Simulation summary

| compound | space group | case | functional | remark | result |
|---|---|---|---|---|---|
| AlInCu2Te4 | I-42m, tetragonal | - | r2SCAN+SOC | The undoped crystal's own electrons and holes change the coefficient by 10 μV/K or more up to 10¹⁸ per cm³ at 600 K and up to 10¹⁹ at 900 K, and the second set's often at heavier doping and lower temperature too. Those values, of which some even have their sign reversed, hang on the gap, and on giving electrons and holes the same relaxation time. r2SCAN usually makes a gap too narrow. HSE06 gives these bands a gap of 1.00 eV | S_a (undoped, 300 K) -420 uV/K; S_a (undoped, 600 K) -247 uV/K; S_a (undoped, 900 K) -182 uV/K; intrinsic c-axis thermopower at 300 K -229 uV/K; intrinsic c-axis thermopower at 600 K -108 uV/K; intrinsic c-axis thermopower at 900 K -43 uV/K |
| Os3Ru3W2 | Pm, monoclinic | - | r2SCAN meta-GGA | - | imaginary dielectric function ε_2 (interband only) at 0.5 eV 110; imaginary dielectric function ε_2 (interband only) at 0.75 eV 50; imaginary dielectric function ε_2 (interband only) at 1 eV 37; imaginary dielectric function ε_2 (interband only) at 1.25 eV 37; imaginary dielectric function ε_2 (interband only) at 1.5 eV 33; imaginary dielectric function ε_2 (interband only) at 2 eV 26 |
| Zn2Si2Bi3Sb | P1, triclinic | - | DFT (PBEsol) | - | lattice parameter a 6.178 Å; unit-cell edge length b 6.222 Å; c-axis length 7.484 Å; mass per unit volume 6.641 g/cc; mean NN distance 2.634 Å; average nearest-neighbor distance around Sb (CN = 4) 2.604 Å |
| Pr3Rh2Sn2 | Pbcm | - | r2SCAN meta-GGA | - | mass per unit volume 8.17 g/cc; decomposition energy (negative if stable) -5 meV/atom; density of states at the Fermi level 0.67 per eV per atom |
| BiInPd2 | Pbcm, orthorhombic | - | r2SCAN meta-GGA | - | 4d orbital population per Pd atom (occupied states) 9.3; mean energy of the filled palladium 4d states measured from the Fermi level -3.18 eV; 5s orbital population per In atom (occupied states) 1.3; mean energy of the filled indium 5s states measured from the Fermi level -5.54 eV; 5p orbital population per In atom (occupied states) 1.8; mean energy of the filled indium 5p states measured from the Fermi level -3.02 eV |
| In3Sc4 | R-3, rhombohedral | - | r2SCAN meta-GGA | - | electric field gradient (EFG) V_zz at indium nuclei -4.91 ×10²¹ V/m²; asymmetry parameter of the electric field gradient at In 0.97; abs(C_Q) for In 91.7 MHz; highest-frequency In NQR line 14.1 MHz |
| NbHfSc2N4 | P2/m, monoclinic | - | r2SCAN meta-GGA | - | optical dielectric constant (real part, 633 nm) -9.1; Im(ε) at 633 nm 5.4 |
| ZnMgSrSi2 | I-4m2, tetragonal | - | DFT (PBEsol) | - | lowest zone-centre optic mode frequency (negative when imaginary) 96.10 cm⁻¹; ab-plane electron-phonon resistivity at 300 K 39.01 uOhm cm; phonon contribution to the c-axis resistivity at 300 K 38.32 uOhm cm; electron-phonon coupling constant λ 0.322; electron MFP at 300 K 8.445 nm |
| In6Ga2Sn | C2/m | - | r2SCAN meta-GGA | - | In 5s projected DOS at the Fermi level (states/eV per In atom) 0.13; In 5p projected DOS at the Fermi level (states/eV per In atom) 0.31; Ga 4s projected DOS at the Fermi level (states/eV per Ga atom) 0.11; Ga 4p projected DOS at the Fermi level (states/eV per Ga atom) 0.31; Sn 5s projected DOS at the Fermi level (states/eV per Sn atom) 0.082; Sn 5p projected DOS at the Fermi level (states/eV per Sn atom) 0.47 |
| C7H10BrNO4S | P-1 | - | r2SCAN+rVV10 | - | electric field gradient (EFG) V_zz at nitrogen nuclei 2.70 ×10²¹ V/m²; asymmetry parameter of the electric field gradient at N 0.31; abs(C_Q) for N 1.33 MHz; highest-frequency N NQR line 1.10 MHz; electric field gradient (EFG) V_zz at sulfur nuclei 4.96 ×10²¹ V/m²; asymmetry parameter of the electric field gradient at S 0.38 |
| ordered Sn0.75Ge0.25O2 | Immm, orthorhombic | conduction electrons | PBEsol on HSE06 bands | - | energy of the highest-frequency phonon mode 98 meV |
| La3BO3N2 | Pnma | - | r2SCAN meta-GGA | - | energy above the ground-state hull 7 meV/atom; atomisation energy per atom 6.74 eV per atom; mass per unit volume 6.43 g/cc |